Computed values

With r²SCAN, we obtain for Ca6PuO8 (Fm-3m) a magnetic moment at the Pu site of 3.57 μB.

Calculations on I4/mmm Y2BiO2(001) on P21/c La2Si2O7(011) with r2SCAN+rVV10 yield a shortest interfacial contact distance of 3.33 Å and an interface dipole barrier of 1.09 eV.

Calculations on monoclinic Ba1 In9 Mg3 (C2/m) with r²SCAN yield a ρλ along the worst axis of 16.6 ×10⁻¹⁶ Ω m².

Calculations on monoclinic Cr1 Cs1 O8 P2 (C2/m) with r2SCAN+U yield an unscreened plasma frequency of 0.87 eV, an rms Fermi velocity ⟨v_F²⟩^(1/2) of 1.51 ×10⁵ m/s, a ρ0λ product of 117 ×10⁻¹⁶ Ω m², a smallest intraband plasma frequency of 0.11 eV, a largest principal value of ωp of 1.44 eV and a ρλ product along the best axis of 47.2 ×10⁻¹⁶ Ω m².

Calculations on monolayer PtTe2 on Ag(111) with r2SCAN+rVV10 yield a Wad (unrelaxed) of 0.966 J/m², an interfacial spacing of 2.66 Å and a contact work function of 4.39 eV.

With r²SCAN, we obtain for tetragonal Ag2 Ga1 Ir1 (P4mm) a cell volume per atom of 15.8 Å³ per atom.

With r2SCAN+rVV10, we obtain for C10H9Cl2N3O5 (P-1) an energy above the ground-state hull of 270 meV atom⁻¹, a cohesive energy of the solid of 4.87 eV per atom and a density ρ of 1.85 g/cc.

With r2SCANh, we obtain for hexagonal lithium niobite (P6₃/mmc) (-1% uniaxial strain along [11-20]) a calculated bandgap energy of 2.32 eV.